compound	symmetry	method	result
GeCl3	R-3, No. 148	rev-vdW-DF2	cell volume V (hexagonal axes) 729.4 Å³; number of formula units Z 6; volume per atom 30.39 Å³
NiPdIn2	C2/m, No. 12	PBEsol	volume of the conventional unit cell 441.9 Å³; number of formula units Z 6; volume per atom 18.41 Å³
TaNi3	Pmmn	EAM (force field)	unit-cell volume 95.44 Å³; number of atoms in the cell 8; volume per atom 11.93 Å³
FeSi (iron monosilicide)	P6/mmm, No. 191	r2SCAN+rVV10	volume of the unit cell 76.80 Å³; number of atoms in the cell 6
K2LiNbO4	C2/m, No. 12	r2SCAN	unit cell volume (32 atoms) 538.9 Å³; volume per atom 16.84 Å³
CdZnH4	Cmmm	LDA	unit-cell volume 113.4 Å³; number of atoms in the cell 12
BaNiRuGe2	I-4m2, No. 119	PBEsol	unit cell volume (Z = 2) 200.7 Å³
RbAgPtF6	P312, No. 149	PET-MAD-S 1.6 (machine-learned potential)	conventional cell volume (9 atoms) 175.8 Å³
V2GeC MAX phase	-	PBEsol	conventional cell volume (Z = 2) 92.24 Å³
Li2NiIn	F-43m, No. 216	r2SCAN	unit cell volume 233.2 Å³; number of atoms in the cell 16
zinc-blende CdSe	F-43m	PET-MAD-S 1.6 (machine-learned potential)	unit cell volume 230.8 Å³; number of atoms in the cell 8
Sc3O4Br	P4/mmm, No. 123	MACE-MPA-0 (machine-learned potential)	cell volume (Z = 1) 117.0 Å³; volume per atom 14.62 Å³
CsInO2	P63/mmc	r2SCAN	unit cell volume 135.7 Å³; number of formula units Z 2
Cs2LiSb	Cmcm, No. 63	PBEsol	cell volume (Z = 4) 666.6 Å³
Ta2O5 (tantala)	Pmmn, No. 59	SevenNet-0 (machine-learned potential)	cell volume (14 atoms) 198.1 Å³
Ba5P3H	P63/mcm, No. 193	r2SCAN+rVV10	unit cell volume 547.6 Å³; number of formula units Z 2
Ho4GaSbS9	Aea2, No. 41	HSE06	volume of the unit cell 2599 Å³; number of formula units Z 8
Cs2ZrI4Cl2	I4/mmm	r2SCAN+rVV10	unit-cell volume (18 atoms) 715.7 Å³
GeSiO4	P-3m1	PBEsol	unit cell volume 232.2 Å³; number of formula units Z 2
VPdPt4	C2/m	MACE-MPA-0 (machine-learned potential)	cell volume V (12 atoms) 182.0 Å³
K2Pb7	P-3m1, No. 164	r2SCAN	unit cell volume 314.7 Å³; number of atoms in the cell 9; volume per atom 34.97 Å³
AgSeH	Aem2, No. 39	r2SCAN+rVV10	unit-cell volume (Z = 4) 240.0 Å³
Rb2YPuO4	P2/m, No. 10	r2SCAN	unit cell volume 142.2 Å³; number of formula units Z 1; volume per atom 17.78 Å³
Li3Ni2CoO6	C2/m, No. 12	r2SCAN+U	conventional cell volume (24 atoms) 201.6 Å³; volume per atom 8.400 Å³